## Ga₅InZn (P4/mmm)
r²SCAN results
ΔEf: 0.13 eV/atom

## Mo₄V₅Ti (P4/mmm)
r²SCAN results
3d-projected electron count per Ti site in the occupied bands: 2.9
occupied Ti 3d band center relative to the Fermi level: -1.23 eV
3d-projected electron count per V site in the occupied bands: 3.9
occupied V 3d band center relative to the Fermi level: -1.54 eV
4d-projected electron count per Mo site in the occupied bands: 5.4
occupied Mo 4d band center relative to the Fermi level: -2.16 eV

## Ir₈Y₃Ca (R3m)
r²SCAN results
remark: metallic, and in good metals electrons carry most of the heat
K/μ: 2.46
speed of sound (longitudinal): 4.70 km/s
transverse elastic wave velocity vt: 2.41 km/s
average elastic wave velocity vm: 2.70 km/s
Debye temperature: 308 K
minimum phonon thermal conductivity: 0.78 W/mK

## ordered SiTe₁.₅S₀.₅ (C2)
PBEsol results
directional harmonic mean hole mass ⟨1/mh*⟩⁻¹: 0.644 m0
Hill-averaged shear modulus GH: 11.72 GPa
Hill-averaged Young's modulus: 28.89 GPa
highest Gamma-point phonon wavenumber of the calculated cell: 471.2 cm-1
formation energy referenced to the I4̄2d phases of SiS₂ and SiTe₂: 21.20 meV/atom
Poisson's ratio (Hill): 0.232

## Ga₆NbZr (P4/mmm)
r²SCAN results
shear elastic modulus: 95 GPa
E-modulus: 225 GPa

## tetragonal InBi(001) on a cubic CoSi₂(110) substrate
r²SCAN+rVV10 results
interface separation energy: 1.26 J/m²
shortest interatomic distance across the interface: 2.46 angstrom
Φ(InBi) − Φ(CoSi₂): -0.521 eV

## Cd₄Zn₂Te₅Se (Cm)
HSE06 results
mean Cd–neighbor distance (4 nearest neighbors): 2.799 angstrom
mean Zn–neighbor distance (4 nearest neighbors): 2.664 angstrom

## MgBeSi2As4 (I-4)
r²SCAN results
remark: signs depend on the cell's orientation
piezoelectric modulus d14: 0.3 pC/N
piezoelectric modulus d15: 0.8 pC/N
piezoelectric modulus d31: 0.0 pC/N
piezoelectric modulus d36: 0.9 pC/N

## Au₃CuY₂Ge₄ (P4̄m2)
r²SCAN results
DOS at EF with SOC: 0.32 per eV per atom

## KH₃S₂O₈ (P2₁/c), (010) face, outermost layer O, subsurface half a layer of S₂O₄, H, H, O and HO, from the bulk band edges
r²SCAN results
CBM depth below vacuum: 2.22 eV

## c-BN(110) on a ML ZrS₂ substrate
r²SCAN+rVV10 results
remark: this method missed its lab check
zero-frequency relative permittivity of the film in the normal direction: 7.14

## BiSb3Te6 (Cm), Pb on Bi's site
HSE06 results
(0/-1) thermodynamic transition level above the valence band edge: 0.00 eV
(0/-1) thermodynamic transition level below the conduction band edge: 0.52 eV